HfSi₂C₃ [Pmm2] was studied in r2SCAN, where its unit-cell volume (12 atoms) equals 145.1 Å³.